DFT results

## Sn2Te3 (Pnma, no. 62), temperature: 300
Boltzmann equation in the hybrid HSE06+D3 results
remark: without scattering by electrons
Tr(κph)/3 at 300 K at the HSE06 level: 0.833 W/mK
κL along the lowest-κ direction at 300 K (HSE06, BTE): 0.36 W/mK
lattice thermal conductivity anisotropy ratio κ_max/κ_min at 300 K (BTE, HSE06): 4.59

## MgZnTe2 (Pna21, no. 33), temperature: 300
Boltzmann equation in the hybrid HSE06 results
Tr(κph)/3 at 300 K at the HSE06 level: 10.3 W/mK
κL along the lowest-κ direction at 300 K (HSE06, BTE): 9.55 W/mK
lattice thermal conductivity anisotropy ratio κ_max/κ_min at 300 K (BTE, HSE06): 1.20
average fractional linewidth Γ/ω at T = 300 K from the HSE06 phonon BTE: 1.00 %
wave-like tunneling fraction of κL at 300 K from the Boltzmann transport equation with HSE06: 1.05 %